Simulation summary

Compound; Symmetry; Theory; Remark; Result
triclinic O13P2V4; P1; r²SCAN+U; -; "cell volume V 201.2 Å³; number of atoms in the cell 19"
CsNbO3; R3m; hybrid DFT (HSE06); -; "cell volume (hexagonal axes) 231.8 Å³; number of formula units Z 3"
orthorhombic Li2N3NaO6; Imm2; DFT (PBEsol); -; "conventional cell volume 267.9 Å³; number of atoms in the cell 24; volume per atom 11.16 Å³"
AlN; F-43m; DFT (PBEsol); -; "volume of the unit cell 83.82 Å³; number of formula units Z 4; volume per atom 10.48 Å³"
tetragonal Ge2W; I4/mmm; r²SCAN+D3(BJ); -; "cell volume 89.12 Å³; number of atoms in the cell 6; volume per atom 14.85 Å³"
rhombohedral Au3Bi2Cs3; R-3m; r²SCAN+rVV10; -; "unit cell volume (hexagonal axes) 882.2 Å³; number of atoms in the cell 24"
orthorhombic PbRb2Se2; Ibam; hybrid DFT (HSE06); -; unit cell volume (Z = 4) 811.2 Å³
triclinic C4Cr6HfN4Ti; P-1; DFT (PBEsol); doubtful: it relaxed to a cell whose proportions differ from the given one's by over 8%; "conventional cell volume 140.2 Å³; number of atoms in the cell 16; volume per atom 8.760 Å³"
ZnAl2Se4; P-42m; DFT (r2SCAN); -; "cell volume 177.2 Å³; number of atoms in the cell 7"
trigonal Er2O2Se; P-3m1; DFT (r2SCAN); -; "unit-cell volume 83.15 Å³; number of formula units Z 1"
orthorhombic Nb2O5; Pbam; SevenNet-0 (machine-learned potential); doubtful: it relaxed to a cell whose proportions differ from the given one's by over 8%; "unit-cell volume 264.2 Å³; number of atoms in the cell 14"
hexagonal Co3FeNb2; P6_3/mmc; DFT (r2SCAN); -; cell volume V (Z = 2) 157.6 Å³
Co7Cu; Imm2; DFT (r2SCAN); -; cell volume (Z = 2) 172.5 Å³
wurtzite AlAs; -; PET-OMat-S (machine-learned potential); -; cell volume (4 atoms) 94.22 Å³
tetragonal GeTi8; I4/mmm; PET-MAD-S 1.6 (machine-learned potential); -; "cell volume V 301.2 Å³; number of formula units Z 2; volume per atom 16.73 Å³"
rhombohedral O6RhSc3; R-3; DFT (r2SCAN); -; conventional cell volume (hexagonal axes, 60 atoms) 696.6 Å³